First-principles data

We ran r²SCAN+U, scaled to measurement on CaTe<sub>2</sub>O<sub>5</sub> [P2<sub>1</sub>/c, #14] and found that its r2SCAN+U-derived photon energy of Mn(II) emission is 2.02 eV.
When ordered Mg<sub>0.75</sub>Zn<sub>0.25</sub>O [P6<sub>3</sub>/mmc, #194] is calculated with r²SCAN+U, scaled to measurement, the r2SCAN+U-derived photon energy of Mn(II) emission is 1.69 eV.
When LiMgZnInO4 [I-4m2] is calculated with r²SCAN+U, scaled to measurement, the r2SCAN+U-derived photon energy of Mn(II) emission is 1.82 eV.
We ran r²SCAN+U, scaled to measurement on calcium tellurite [P2<sub>1</sub>, #4] and found that its r2SCAN+U-derived photon energy of Mn(II) emission is 1.85 eV.